DFT results

Q: What does DFT-r2SCAN give for rhombohedral FeMn₃Te₆ in R3?
A: The electric field gradient Vzz at Fe is 2.41 ×10²¹ V/m² and the quadrupole asymmetry parameter for iron is 0.00.

Task: estimate the DFT-r2SCAN result for cubic AgSr₆Ba₂ in Fm3̄m.
Answer: electric field gradient Vzz at Ba 0.00 ×10²¹ V/m² and electric field gradient Vzz at Ag 0.00 ×10²¹ V/m²

Q: What does DFT-r2SCAN give for monoclinic Ni₂Mg₃Y₄ in P2/m?
A: The electric field gradient Vzz at Ni is 5.11 ×10²¹ V/m², the quadrupole asymmetry parameter for nickel is 0.69, the magnitude of the Ni quadrupole coupling constant is 20.0 MHz and the highest Ni NQR frequency is 10.8 MHz.

Q: What does r²SCAN+rVV10 give for triclinic C₂₇H₄₁NO₈S in P1?
A: The electric field gradient Vzz at N is -11.0 ×10²¹ V/m², the quadrupole asymmetry parameter for nitrogen is 0.25, the magnitude of the N quadrupole coupling constant is 5.46 MHz, the highest N NQR frequency is 4.44 MHz, the electric field gradient Vzz at S is -20.1 ×10²¹ V/m² and the quadrupole asymmetry parameter for sulfur is 0.48.

Task: estimate the DFT-r2SCAN result for tetragonal AlPt₉Mn₂ in P4/mmm.
Answer: electric field gradient Vzz at Mn -0.10 ×10²¹ V/m², quadrupole asymmetry parameter for manganese 0.00, magnitude of the Mn quadrupole coupling constant 0.772 MHz, highest Mn NQR frequency 0.232 MHz, electric field gradient Vzz at Al -0.20 ×10²¹ V/m² and quadrupole asymmetry parameter for aluminum 0.00

Task: estimate the DFT-r2SCAN result for orthorhombic In₄IrRhSc₂ in Amm2.
Answer: electric field gradient Vzz at Rh -6.36 ×10²¹ V/m² and quadrupole asymmetry parameter for rhodium 0.58

Q: What does r²SCAN+rVV10 give for bromide of Millon's base (Hg₂NBr)?
A: The electric field gradient Vzz at N is 0.67 ×10²¹ V/m², the quadrupole asymmetry parameter for nitrogen is 0.00, the magnitude of the N quadrupole coupling constant is 0.330 MHz and the highest N NQR frequency is 0.248 MHz.

Task: estimate the DFT-r2SCAN result for monoclinic GaAlP₂O₈ in C2.
Answer: electric field gradient Vzz at Ga -0.83 ×10²¹ V/m², quadrupole asymmetry parameter for gallium 0.43, magnitude of the Ga quadrupole coupling constant 3.42 MHz, highest Ga NQR frequency 1.76 MHz, electric field gradient Vzz at Al -0.55 ×10²¹ V/m² and quadrupole asymmetry parameter for aluminum 0.69